Calculated properties

When tetragonal K3IO5 (P4/nmm, tetragonal) is calculated with r²SCAN, the energy above the convex hull is 18 meV/atom, the cohesive energy is 3.24 eV per atom, the density is 3.41 g/cm3 and the formation enthalpy with spin-orbit coupling is -1.228 eV per atom.
When triclinic C14H13CuN2O6P (P-1, triclinic) is calculated with r2SCAN+rVV10, the energy above the convex hull is 198 meV/atom, the cohesive energy is 5.12 eV per atom and the density is 1.92 g/cm3.
We ran r2SCAN+rVV10 on monoclinic Tl5USe5 (C2/m, monoclinic) and found that its energy above the convex hull is 69 meV/atom, its cohesive energy is 3.54 eV per atom, its density is 7.91 g/cm3 and its formation enthalpy with spin-orbit coupling is -0.648 eV per atom.
When BaCeAcN3 (P21/m) is calculated with r²SCAN, the energy above the convex hull is 21 meV/atom, the cohesive energy is 5.24 eV per atom, the density is 7.57 g/cm3 and the formation enthalpy with spin-orbit coupling is -1.266 eV per atom.
When LiHgRhF6 (P-31c) is calculated with r²SCAN, the energy above the convex hull is 0.0 meV/atom, the cohesive energy is 3.48 eV per atom, the density is 6.11 g/cm3 and the formation enthalpy with spin-orbit coupling is -2.058 eV per atom.
We ran r²SCAN on SrRuF6 (P-1) and found that its energy above the convex hull is 0.0 meV/atom, its cohesive energy is 4.54 eV per atom and its density is 4.89 g/cm3.
When rhombohedral MgSc2SnO6 (R3, rhombohedral) is calculated with r²SCAN, the energy above the convex hull is 41 meV/atom, the cohesive energy is 6.05 eV per atom, the density is 4.75 g/cm3 and the formation enthalpy with spin-orbit coupling is -3.045 eV per atom.
We ran r²SCAN on orthorhombic CuScZrS4 (Imma, orthorhombic) and found that its energy above the convex hull is 0.0 meV/atom, its cohesive energy is 5.29 eV per atom and its density is 3.85 g/cm3.
When rhombohedral GaGeSe (R-3m, rhombohedral) is calculated with r2SCAN+rVV10, the energy above the convex hull is 8 meV/atom, the cohesive energy is 3.71 eV per atom and the density is 5.09 g/cm3.
When tetragonal RbBaUO4 (I4mm, tetragonal) is calculated with r2SCAN+U, the energy above the convex hull is 0.0 meV/atom and the density is 6.64 g/cm3.
We ran r²SCAN on SbP2O6F (C2/c) and found that its energy above the convex hull is 41 meV/atom, its cohesive energy is 4.86 eV per atom, its density is 3.23 g/cm3 and its formation enthalpy with spin-orbit coupling is -2.127 eV per atom.
When YAcO2Se (P4mm) is calculated with r²SCAN, the energy above the convex hull is 18 meV/atom, the cohesive energy is 6.55 eV per atom, the density is 6.26 g/cm3 and the formation enthalpy with spin-orbit coupling is -3.372 eV per atom.
When triclinic Li2CaPuCl8 (P-1, triclinic) is calculated with r2SCAN+rVV10, the energy above the convex hull is 47 meV/atom, the cohesive energy is 3.90 eV per atom, the density is 3.09 g/cm3 and the formation enthalpy with spin-orbit coupling is -2.270 eV per atom.
We ran r2SCAN+rVV10 on monoclinic Y6AlS3 (P2_1/m, monoclinic) and found that its energy above the convex hull is 63 meV/atom, its cohesive energy is 5.35 eV per atom and its density is 4.39 g/cm3.
When monoclinic CsRb2InCl6 (P2_1/c, monoclinic) is calculated with r2SCAN+rVV10, the energy above the convex hull is 44 meV/atom, the cohesive energy is 3.30 eV per atom and the density is 3.17 g/cm3.
When TlBiCdSe3 (P21/m) is calculated with r2SCAN+rVV10, the energy above the convex hull is 55 meV/atom, the cohesive energy is 2.91 eV per atom, the density is 7.12 g/cm3 and the formation enthalpy with spin-orbit coupling is -0.453 eV per atom.
When monoclinic BaV4O8 (C2/m, monoclinic) is calculated with r2SCAN+U, the energy above the convex hull is 93 meV/atom and the density is 4.11 g/cm3.
When C28H46Li2N4 (P-1) is calculated with r2SCAN+rVV10, the energy above the convex hull is 146 meV/atom, the cohesive energy is 4.42 eV per atom and the density is 1.12 g/cm3.
We ran r2SCAN+rVV10 on FeC6O2N6H8 (C2/m) and found that its energy above the convex hull is 306 meV/atom, its cohesive energy is 4.66 eV per atom and its density is 1.73 g/cm3.
We ran r²SCAN on rhombohedral Li4Pa3PuS8 (R-3m, rhombohedral) and found that its energy above the convex hull is 52 meV/atom, its cohesive energy is 5.02 eV per atom and its density is 6.11 g/cm3.
We ran r2SCAN+rVV10 on monoclinic Cs2Rb3KBr6 (C2/m, monoclinic) and found that its energy above the convex hull is 26 meV/atom, its cohesive energy is 3.14 eV per atom and its density is 3.46 g/cm3.
When cubic SnP2H8Br6 (Fm-3m, cubic) is calculated with r2SCAN+rVV10, the energy above the convex hull is 0.0 meV/atom, the cohesive energy is 2.64 eV per atom, the density is 3.36 g/cm3 and the formation enthalpy with spin-orbit coupling is -0.394 eV per atom.
We ran r2SCAN+U on RbTl2NpF8 (I-4m2) and found that its energy above the convex hull is 69 meV/atom and its density is 6.44 g/cm3.
When monoclinic RbKCrS3 (C2/c, monoclinic) is calculated with r2SCAN+rVV10, the energy above the convex hull is 78 meV/atom, the cohesive energy is 3.60 eV per atom and the density is 2.87 g/cm3.
When Nd4Re2O11 (P42/n) is calculated with r²SCAN (remark: 4f levels left out), the energy above the convex hull is 0.0 meV/atom, the density is 8.22 g/cm3 and the formation enthalpy with spin-orbit coupling is -2.941 eV per atom. As measured, it has a density of 8.14 g/cm³ (directly measured density).
We ran r2SCAN+rVV10 on monoclinic C15H8F3NO2 (Cc, monoclinic) and found that its energy above the convex hull is 269 meV/atom, its cohesive energy is 5.45 eV per atom and its density is 1.66 g/cm3.
We ran r2SCAN+U on monoclinic CsBa2MoF8 (P2/m, monoclinic) and found that its energy above the convex hull is 66 meV/atom and its density is 4.78 g/cm3.
When double perovskite Ba2YBiO6 (Fm-3m, cubic) is calculated with r²SCAN, the energy above the convex hull is 7 meV/atom, the cohesive energy is 5.42 eV per atom, the density is 6.97 g/cm3 and the formation enthalpy with spin-orbit coupling is -2.621 eV per atom.
We ran r²SCAN on Tl2PdCr2S6 (C2/m) and found that its energy above the convex hull is 29 meV/atom, its cohesive energy is 3.68 eV per atom, its density is 5.58 g/cm3 and its formation enthalpy with spin-orbit coupling is -0.659 eV per atom.
When tetragonal Rb2EuMgBi2 (P-4m2, tetragonal) is calculated with r2SCAN+rVV10, the energy above the convex hull is 6 meV/atom, the cohesive energy is 2.54 eV per atom, the density is 5.32 g/cm3 and the formation enthalpy with spin-orbit coupling is -0.707 eV per atom.
We ran r²SCAN on monoclinic NdMoBO6 (P2_1/c, monoclinic) (remark: 4f levels left out) and found that its energy above the convex hull is 14 meV/atom and its density is 5.13 g/cm3.
When Bi3PoCl7 (P3m1) is calculated with r2SCAN+rVV10, the energy above the convex hull is 50 meV/atom, the cohesive energy is 2.78 eV per atom, the density is 4.96 g/cm3 and the formation enthalpy with spin-orbit coupling is -0.930 eV per atom.